Computed values

Q: What does r2SCAN give for ScPd12Bi3 in P4/mmm?
A: The imaginary part of the interband dielectric function at 0.5 eV is 61, the imaginary part of the interband dielectric function at 0.75 eV is 50, the imaginary part of the interband dielectric function at 1 eV is 37, the imaginary part of the interband dielectric function at 1.25 eV is 31, the imaginary part of the interband dielectric function at 1.5 eV is 28 and the imaginary part of the interband dielectric function at 2 eV is 34.

Task: estimate the DD-RSH-CAM with spin-orbit coupling result for In6WO12 in R-3.
Answer: calculated smallest vertical gap relative to the band gap E_g, both from DD-RSH-CAM 0.01 eV

Task: estimate the r2SCAN result for PtSiS in Pca2_1.
Answer: specific heat c_v at 298 K 0.249 J g⁻¹ K⁻¹

Q: What does r2SCAN+rVV10 give for 2H-stannic sulfide in P-3m1?
A: The mass density is 4.38 g cm⁻³, the decomposition energy ΔE_d (compound minus competing phases) is -83 meV atom⁻¹ and the crystal binding energy relative to isolated atoms is 3.70 eV/atom.
Experiment gives it a density of 4.5 g/cm³ (berndtite, synthetic) and a cohesive energy of 3.49 eV per atom (heats of formation).

Task: estimate the r2SCAN result for Ca3LaSn2 in Pmc2_1.
Answer: magnetic moment at the La site 0.22 μB

Q: What does r2SCAN give for V2Co9Pd in P4/mmm?
A: The wavelength of the reflectance dip is 490 nm and the dip reflectivity R_dip is 61 %.

Q: What does PBEsol give for K2CaCdSb2 in P-4m2 ([100] axis strained uniaxially by +2.4%)?
A: The strain energy E_s is 2.477 meV atom⁻¹ and the σ_uniaxial (tensile > 0) is 0.977 GPa.

Q: What does HSE06 give for CsLuP2Se7 in C2?
A: The calculated bandgap energy is 2.20 eV.